Calculated properties

r2SCAN meta-GGA run on MnFe2GaO4(OH)4 [P21] finished: conventional cell volume = 261.1 Å³, number of formula units Z = 2
DFT (PBEsol) run on TiW₃ [C2/m, monoclinic] finished: conventional cell volume = 249.5 Å³, number of formula units Z = 4
N12 run on Sr₂ZrS₂Te₂ [I4/mmm, tetragonal] finished: conventional cell volume (14 atoms) = 400.1 Å³
WC run on BaCaMg₆La₄ [I4/mmm, tetragonal] finished: conventional cell volume = 752.9 Å³, number of atoms in the cell = 24
r2SCAN meta-GGA run on Li2CuSn [F-43m] finished: conventional cell volume (16 atoms) = 245.0 Å³, volume per atom = 15.31 Å³
r²SCAN+SOC run on Cs₂Pb₂Br₃Cl₃ [Cm, monoclinic] finished: conventional cell volume = 729.5 Å³, number of atoms in the cell = 20
r2SCAN meta-GGA run on BaAl₂Ga₂O₇ [P6₃/m, hexagonal] finished: conventional cell volume (Z = 2) = 293.5 Å³
r2SCAN meta-GGA run on Y₂MgCu₃Ga₄ [P4̄m2, tetragonal] finished: conventional cell volume (Z = 1) = 177.2 Å³
PET-MAD-S 1.6 (machine-learned potential) run on TiSi4C5 [I-4m2] finished: conventional cell volume (20 atoms) = 217.6 Å³
DFT (PBEsol) run on K₄SnPb₃Br₁₂ [I4/m, tetragonal] finished: conventional cell volume (40 atoms) = 1475 Å³
SevenNet-0 (machine-learned potential) run on MgZn₃O₄ [Pmmm, orthorhombic] finished: conventional cell volume = 80.47 Å³, number of formula units Z = 1
DFT (PBEsol) run on BeZn4SeTe4 [Imm2] finished: conventional cell volume = 511.3 Å³, number of atoms in the cell = 20